| compound | symmetry | theory | result |
|---|---|---|---|
| YCuGe | P63/mmc | DFT-r2SCAN | field gradient Vzz (Y) -1.04 ×10²¹ V/m²; field gradient's asymmetry (Y) 0.00; field gradient Vzz (Cu) 6.99 ×10²¹ V/m²; field gradient's asymmetry (Cu) 0.00; quadrupole coupling size (Cu) 37.2 MHz; highest NQR line (Cu) 18.6 MHz |
| Hf<sub>2</sub>VS<sub>4</sub> | C2/m | DFT-r2SCAN | states at Fermi level with spin-orbit coupling 0.33 per eV per atom; cohesive energy with spin-orbit coupling 5.67 eV/atom |